When tetragonal Fe3CoAl4 (space group P4/mmm, tetragonal) is calculated with r²SCAN, the cell volume is 98.00 Å³ and the number of atoms in the cell is 8.
When Ag3Zn (space group C2/m) is calculated with r²SCAN, the cell volume (Z = 2) is 132.0 Å³.
We ran rigid-ion Morse (force field) on monoclinic Ba2ZnO3 (space group C2/c, monoclinic) and found that its cell volume (Z = 8) is 837.6 Å³.
We ran DFT-LDA on monoclinic In3AlN3P (space group Cm, monoclinic) and found that its cell volume is 253.0 Å³ and its number of formula units Z is 2.
We ran r²SCAN on monoclinic Y3Mg2Zn2 (space group C2/m, monoclinic) and found that its cell volume (Z = 2) is 336.1 Å³.
When rhombohedral NaAc2USe6 (space group R3, rhombohedral) is calculated with r2SCAN+rVV10, the cell volume (hexagonal axes, 30 atoms) is 930.3 Å³.
We ran PET-OMat-S (machine-learned potential) on tetragonal ordered EuS0.5Te0.5 (space group P4/mmm, tetragonal) and found that its cell volume (4 atoms) is 122.8 Å³.
We ran GGA-PBEsol on tetragonal Nb2Ni (space group I4/mcm, tetragonal) and found that its cell volume is 182.9 Å³ and its number of formula units Z is 4.
When monoclinic SnPbSi4Ge6 (space group Pm, monoclinic) is calculated with PET-OMAD-S (machine-learned potential), the cell volume (Z = 1) is 286.0 Å³.
We ran SevenNet-0 (machine-learned potential) on monoclinic GeCO2Cl (space group C2/m, monoclinic) and found that its cell volume (Z = 4) is 415.0 Å³ and its volume per atom is 20.75 Å³.
When AgGaGeSe4 (space group I-4) is calculated with WC, the cell volume is 352.4 Å³ and the number of formula units Z is 2.
We ran PET-OMAD-S (machine-learned potential) on monoclinic WGeAs (space group C2/m, monoclinic) and found that its cell volume (12 atoms) is 199.2 Å³.